DFT results

DFT (r2SCAN) predicts that Ag3In2Ga5 [C2/c] has an Ag 4d contribution to N(EF) in states per eV per Ag atom of 0.063, an In 5s contribution to N(EF) in states per eV per In atom of 0.14, an In 5p contribution to N(EF) in states per eV per In atom of 0.27, a Ga 4s contribution to N(EF) in states per eV per Ga atom of 0.073 and a Ga 4p contribution to N(EF) in states per eV per Ga atom of 0.33.
DFT (r2SCAN) predicts that AgNO3 [Pbca] has a pressure coefficient of the band gap dE_g/dP of 31.9 meV/GPa, a calculated V(dE_g/dV) of -1.01 eV, a calculated direct-gap volume deformation potential aV of -1.01 eV and a bulk modulus under hydrostatic loading of 31.6 GPa. In experiments on AgNO3 (Pbca), the bulk modulus is 28.8 GPa.
r2SCAN+rVV10 predicts that a-La0.66Al0.21Ti0.13O1.565 (remark: a learned potential made the glass) has a dens. of 5.576 g/cm^3, a Young modulus of 90.831 GPa, an average cation coordination of 6.167, an average nearest-neighbor bond length of 2.328 Å and a ΔEf of -3.593 eV per atom.
DFT (r2SCAN) gives AsB2BaBiO7 [R3, rhombohedral] a hole effective mass mh* harmonically averaged over directions of 2.213 m_0 and a largest normal-mode wavenumber at the simulation cell's Brillouin-zone center of 1109 cm-1.
hybrid DFT (HSE06) predicts that P-4m2 AlInP2(100) [zincblende (110)] on P-4m2 InGaP2(112) [zincblende (110)], fit 3 (remark: not checked against measurements) has a valence band step from InGaP2 to AlInP2 of -0.21 eV and a conduction band step from InGaP2 to AlInP2 of 0.17 eV.
r2SCAN+U predicts that Ca2MnO5Zn [Cmc21, orthorhombic] has a spontaneous electric polarisation (Ps) of 60.5 μC cm⁻², an upper-bound estimate of the polarization reversal barrier Eb of 27.8 meV per atom, a polar well depth ΔE per atom (upper bound) of 10.5 meV per atom, an intrinsic coercive field Ec (upper bound) of 30.9 MV/cm and an energy of the nonpolar reference structure relative to the polar phase of 10.5 meV per atom.
DFT (r2SCAN) predicts that CaGe2PtRu [I-4m2, tetragonal] has a density of electronic states at εF of 0.28 per eV per atom.
DFT (r2SCAN) predicts that O3TiV [R3c, rhombohedral] has a bulk modulus B of 213 GPa.